Ba4ErRu3O12 (Cm, No. 8) by r2SCAN shifted to the HSE06 gap -> refractive index at 589 nm (along b) 2.54, refractive index at 589 nm (along a) 2.74, refractive index at 589 nm (perpendicular to the ab plane) 4.59
Cd(CH4N2S)2(SCN)2·2H2O (P-1) by r2SCAN+rVV10 -> elastic constant (C44) 9.2 GPa, elastic constant (C55) 7.7 GPa, elastic constant (C66) 5.2 GPa, elastic constant (C14) -2.7 GPa, elastic constant (C15) -2.9 GPa, elastic constant (C16) 3.4 GPa